Simulation summary

| compound | space group | case | theory | remark | result |
|---|---|---|---|---|---|
| Cu2ZnIn2S5 | Cm | Al on Zn's site | HSE06 | - | (+/0) thermodynamic transition level above the valence band edge 1.14 eV; (+/0) thermodynamic transition level below the conduction band edge 0.02 eV |
| BeCdSn2As4 | I-4 | Be vacancy | r²SCAN+rVV10 with HSE06 band edges | further charges may be stable | (0/2-) thermodynamic transition level above the valence band edge 0.17 eV; (0/2-) thermodynamic transition level below the conduction band edge 0.67 eV |
| aragonite CaCO₃ | - | Cl-on-O substitution, site 4c at 0.1 0.25 0.58 | HSE06 | - | (+/-) thermodynamic transition level above the valence band edge 3.36 eV; (+/-) thermodynamic transition level below the conduction band edge 2.86 eV |
| KBiS2 | R-3m | F on S's site | HSE06 | further charges may be stable | (+/-) thermodynamic transition level above the valence band edge 2.08 eV; (+/-) thermodynamic transition level below the conduction band edge 0.06 eV |
| Wadsley–Roth Nb₉O₂₁(PO₄) | I-4, no. 82 | Nb interstitial | r²SCAN with HSE06 band edges | further charges may be stable; By its imaginary polar vibration the perfect crystal would distort at 0 K, and these numbers are for the undistorted form | (5+/4+) thermodynamic transition level above the valence band edge 2.98 eV; (5+/4+) thermodynamic transition level below the conduction band edge 0.70 eV |
| ZnAs2O4 | P21/c | Se on As's site, site 4e at 0.49 0.72 0.91 | DD-RSH-CAM | - | (+/-) thermodynamic transition level above the valence band edge 3.84 eV; (+/-) thermodynamic transition level below the conduction band edge 2.18 eV |
| CsMgH₃ | R-3m, no. 166 | Mg interstitial | HSE06 | further charges may be stable | (2+/+) thermodynamic transition level above the valence band edge 2.65 eV; (2+/+) thermodynamic transition level below the conduction band edge 1.02 eV; (+/0) thermodynamic transition level above the valence band edge 2.84 eV; (+/0) thermodynamic transition level below the conduction band edge 0.84 eV |
| CuTiPSe₅ | P-1, no. 2 | Al-on-Ti substitution, site 2i at 0.23 0.5 0.5 | r²SCAN+rVV10 with HSE06 band edges | further charges may be stable | (0/-) thermodynamic transition level above the valence band edge 0.26 eV; (0/-) thermodynamic transition level below the conduction band edge 0.67 eV |